Computed values

r²SCAN shifted to the HSE06 gap gives RaLuAgS3 [C2/m] a calculated onset energy in excess of the band gap E$_{g}$ of 0.62 eV, an optical absorption edge at 10 μm⁻¹ (direct transitions only) of 3.60 eV, an α$_{dir}$(589 nm) of 0.045 per μm and a limiting efficiency of a 0.5-micrometre-thick solar cell based on the direct absorption spectrum of 11.5 %.